Simulation summary

## MoP [P-6m2, No. 187]
PET-OMAD-S (machine-learned potential) results
wavenumber of the lowest-lying optical phonon at the Brillouin zone centre (negative if imaginary): 394.6 1/cm
isotropically averaged linear thermal expansion coefficient (TEC) at 300 K: 6.389 ×10⁻⁶ K⁻¹
α<sub>⊥c</sub>(300 K): 8.633 ×10⁻⁶ K⁻¹
α<sub>c</sub> at 300 K: 1.900 ×10⁻⁶ K⁻¹
mode-averaged Grüneisen parameter at T = 300 K: 1.621
C<sub>P</sub>(T = 300 K): 42.66 J/(mol K)

## La2Pt6SiB [I4mm]
r2SCAN results
E<sub>hull</sub>: 20 meV per atom
energy of cohesion: 6.34 eV/atom
total density of states (TDOS) at E<sub>F</sub>: 0.45 per eV per atom
unrenormalised electronic heat capacity coefficient: 10.6 mJ/(mol K²)
crystal density: 13.83 g cm⁻³
formation energy E<sub>f</sub> calculated with spin–orbit coupling (SOC): -1.020 eV/atom